Cs2PbTa6Cl18 (R-3) | r²SCAN | compression modulus 22 GPa
hexagonal Ta2AlC(0001) deposited on cubic ZrOS(110) | r2SCAN+rVV10 with HSE06 band edges (remark: this method failed a lab check: a barrier's change between two metals on one substrate) | Schottky barrier Φ_n 0.792 eV | Schottky barrier Φ_p 2.69 eV
Al2VHf (P4/mmm) | r²SCAN | Hf-5d N(E_F) per eV per Hf atom 0.41 | V-3d N(E_F) per eV per V atom 0.88 | Al-3p N(E_F) per eV per Al atom 0.15
Au3Rb3Cl8 (C2/c) | r2SCAN+rVV10 | hole effective mass at 13° from [101] 0.13 m_0 | m_h* (∥ b) 1.6 m_0 | hole effective mass at 11° from [10−1] 3.0 m_0
Ga3CoMg (Pnma) | r²SCAN | Co-3d N(E_F) per eV per Co atom 1.16 | Ga-4s N(E_F) per eV per Ga atom 0.056 | Ga-4p N(E_F) per eV per Ga atom 0.39
ScInW2O8 (P-3m1), (01-12) surface, ending in O over O | r2SCAN+U | γ_surf 0.29 J/m2
La2ScPd4Si3 (P-4m2) | r²SCAN | V_zz(La) 7.56 ×10²¹ V/m² | electric field gradient asymmetry η at the lanthanum nucleus 0.28 | magnitude of C_Q(La) 37.6 MHz | highest pure quadrupole resonance frequency of lanthanum 8.00 MHz | V_zz(Sc) 4.54 ×10²¹ V/m² | electric field gradient asymmetry η at the scandium nucleus 0.00
TaSe5 (Cmcm) | HSE | calculated bandgap 0.00 eV
Si2O3Se (Ima2) | r²SCAN | mean atomic volume 19.0 Å3/atom
Bi2Ca (Cmcm) | r2SCAN+rVV10 | dω_max/dP 7.4 cm-1/GPa | Grüneisen parameter γ_i of the highest-wavenumber mode 1.82 | minimum Grüneisen coefficient of vibrational modes with wavenumbers of at least 50 cm-1 1.0 | K_0 43 GPa
amorphous GaTbO3 on monolayer WSe2 | dielectric-dependent PBE0 (remark: a learned potential made the glass; this method failed its lab check; 4f levels left out) | calculated insulator bandgap E_g 5.194 eV
Co2MnFe3 (Cmmm) | GGA-PBEsol (remark: doubtful) | density of electronic states g(E) within roughly 0.2 eV on either side of the Fermi level 1.176 states/eV per atom | spin polarisation of the electronic states near the Fermi level 4.08 % | Hill-averaged shear modulus G_H 145.7 GPa | E_Hill 352.4 GPa | largest single-site spin moment (m_max) 2.203 Bohr magnetons | Poisson's ratio (Voigt–Reuss–Hill average) 0.209